Calculated properties

Formula; Space group; Functional; Coefficient of thermal expansion (CTE) in the a direction at 300 K [ppm/°C]; Axial thermal expansivity (1/b)(db/dT) at 300 K [ppm/°C]; c-axis CTE at 300 K [ppm/°C]
Y₉In₃N₂; P-3m1, trigonal; r2SCAN meta-GGA; 11.6; 11.6; 11.5